Calculated properties

YAuSn [P6<sub>3</sub>mc] by DFT-PBEsol -> volume of the unit cell 136.8 Å³, number of atoms in the cell 6